Computed values

DFT-r2SCAN run on NiPt3Si2 (P-62m) finished: unit-cell volume = 244.6 Å³, number of atoms in the cell = 18, volume per atom = 13.59 Å³
r2SCAN+rVV10 run on TlAuCl3 (C2/m) finished: unit-cell volume = 543.8 Å³, number of formula units Z = 4
rev-vdW-DF2 run on ScPt2Ag (#139) finished: unit-cell volume = 131.8 Å³, number of atoms in the cell = 8, volume per atom = 16.47 Å³
DFT-HSE06 run on AcN (#225) finished: unit-cell volume (8 atoms) = 167.5 Å³
DFT-r2SCAN run on La2Pd4AsP3 (#38) finished: unit-cell volume = 362.8 Å³, number of atoms in the cell = 20
HSE06+D3 run on AgPbI3 (Cmc21) finished: unit-cell volume (20 atoms) = 754.4 Å³, volume per atom = 37.72 Å³
DFT-r2SCAN run on Cu3MoO6 (#2) finished: unit-cell volume = 223.8 Å³, number of atoms in the cell = 20
DFT-HSE06 run on FrCsPtH2 (#123) finished: unit-cell volume = 277.3 Å³, number of atoms in the cell = 10, volume per atom = 27.73 Å³
PET-OMat-S+D3(BJ) (machine-learned potential) run on In2Al2BAs3P2 (#8) finished: unit-cell volume (Z = 2) = 427.8 Å³, volume per atom = 21.39 Å³
optB88-vdW run on Ni3In4Sn (#99) finished: unit-cell volume = 152.3 Å³, number of atoms in the cell = 8, volume per atom = 19.03 Å³
r2SCAN+U run on Li4Fe3CrO8 (#51) finished: unit-cell volume = 288.6 Å³, number of atoms in the cell = 32, volume per atom = 9.020 Å³
DFT-r2SCAN run on LiAu2Tl (#63) finished: unit-cell volume (16 atoms) = 341.3 Å³, volume per atom = 21.33 Å³